Calculated properties

DFT (PBE) gives GdNiCu2 in R-3m a unit cell volume (hexagonal axes, Z = 9) of 563.8 Å³ and a volume per atom of 15.66 Å³.
PET-MAD-S 1.6 (machine-learned potential) predicts that NaMgGa8 in C2/m has a unit cell volume (Z = 2) of 385.1 Å³ and a volume per atom of 19.25 Å³.
PBE+D3 gives potassium hexabromoselenate in Fm-3m a unit cell volume (Z = 4) of 1164 Å³.
DFT (r2SCAN) predicts that V2Cr2Al in R-3m has a unit cell volume (hexagonal axes) of 202.3 Å³ and a number of atoms in the cell of 15.